## YFeB (P4/nmm, #129), +1% biaxial strain parallel to (001)
LDA results
net moment: 0.00 μB/atom

## Ti₇P₄ (C2/m, #12)
r²SCAN results
net moment: 0.04 μB/atom

## Ti2SbP (P63/mmc)
PBEsol results
net moment: 0.00 μB/atom

## CdMnSe2 (Cm)
TASK results
net moment: 0.00 μB/atom

## ScIn3S6 (R3)
r²SCAN+rVV10 results
net moment: 0.00 μB/atom

## Li₆NI₃ (Fm-3m, #225)
r²SCAN results
net moment: 0.00 μB/atom

## Ag₃Ni₃TeO₈ (C2/m, #12)
r²SCAN+U results
net moment: 0.09 μB/atom

## La₈CoRh₂Pd (P2/m, #10)
r²SCAN results
net moment: 0.00 μB/atom